Simulation summary

- MgAs2O6 (space group P-31m): PBEsol+D3 G$_H$ 83.12 GPa, Young's modulus (Voigt–Reuss–Hill average) 208.5 GPa, single-crystal elastic constant C11 349.4 GPa, single-crystal elastic constant C12 136.4 GPa, single-crystal elastic constant C13 59.17 GPa
- lead telluride PbTe$_2$ (space group Pa$\bar{3}$, no. 205): DFT-r2SCAN G$_H$ 7.38 GPa, Young's modulus (Voigt–Reuss–Hill average) 20.60 GPa, single-crystal elastic constant C11 48.31 GPa, single-crystal elastic constant C12 24.80 GPa, single-crystal elastic constant C44 5.36 GPa